Q: What does r2SCAN give for Sr(BF4)3 (space group P63/m)?
A: The average phonon wavenumber is 391 cm-1, the ΘD from the first moment of the phonon DOS is 750 K, the widest phononic band gap is 260 cm-1, the ZPVE is 72.7 meV atom⁻¹ and the specific heat capacity at constant volume cV (T = 298 K) is 0.827 J/(g K).

Q: What does r2SCAN+rVV10 give for amorphous C65Si35 at 2.462 g/cm³ (remark: a learned potential made the glass; this method failed its lab check; its conductivities tend to be low)?
A: The Allen–Feldman thermal conductivity κAF at T = 600 K is 1.22 W/(m·K).

Task: estimate the r2SCAN+rVV10 result for cesium sodium oxide (CsNaO) (space group P4/nmm, #129).
Answer: ab-plane effective electron mass 0.38 m_0 and electron effective mass along c 0.36 m_0

Task: estimate the r2SCAN+U+rVV10 result for Na2CrSnBr6 (space group P1).
Answer: distance to the convex hull 55 meV atom⁻¹, mass per unit volume 3.97 g/cm^3 and SOC-corrected formation energy -1.198 eV atom⁻¹

Q: What does HSE06 with spin–orbit coupling give for barium bismuth oxide (Ba2BiO4) (space group P1, #1)?
A: The undoped electrical conductivity over relaxation time at 300 K is 4.8e-05 ×10¹⁸ per Ω m s, the undoped electrical conductivity over relaxation time at 600 K is 0.037 ×10¹⁸ per Ω m s and the undoped electrical conductivity over relaxation time at 900 K is 0.41 ×10¹⁸ per Ω m s.

Task: estimate the rev-vdW-DF2 result for BiSbCl8 (space group P2).
Answer: net spin moment 0.00 μB per atom

Q: What does r2SCAN+U give for iron oxide (Fe9O10) (space group P-1, #2)?
A: The shear modulus G is 65.0 GPa, the elastic modulus (E) is 172 GPa, the lateral contraction ratio ν is 0.33, the mass per unit volume is 5.55 g/cm^3, the inverse volume compressibility is 164 GPa and the elastic anisotropy index Aᵁ is 0.16.

Task: estimate the r2SCAN result for intermetallic Sc8CoAg2 (space group C2/m, #12).
Answer: main component Vzz of the EFG tensor at Co -3.36 ×10²¹ V/m², asymmetry parameter of the electric field gradient at Co 0.49, abs(CQ) for Co 34.2 MHz, position of the highest-frequency peak in the cobalt NQR spectrum 7.14 MHz, main component Vzz of the EFG tensor at Ag -8.75 ×10²¹ V/m² and asymmetry parameter of the electric field gradient at Ag 0.35

Q: What does r2SCAN+rVV10 with HSE06 band edges give for the TaNi2 (110)/WSe2 (0001) contact (remark: this method failed a lab check: a barrier's change between two metals on one substrate)?
A: The Schottky barrier to the conduction band is 0.593 eV and the Schottky barrier to the valence band is 0.822 eV.

Task: estimate the r2SCAN result for barium cobalt silicide (BaCoSi2) (space group R-3m, #166).
Answer: minimum Co–Si interatomic distance 2.34 Å and minimum Ba–Si interatomic distance 3.35 Å

Q: What does r2SCAN+U shifted to the HSE06 gap give for iron vanadium oxide (FeV2O6) (space group P4_2nm, #102)?
A: The refractive index at 589 nm (E ⊥ c) is 3.30 and the RI at 589 nm (along c) is 3.13.

Q: What does r2SCAN give for intermetallic Fe4Rh5In (space group P4/mmm, #123)?
A: The bulk elastic modulus is 199 GPa.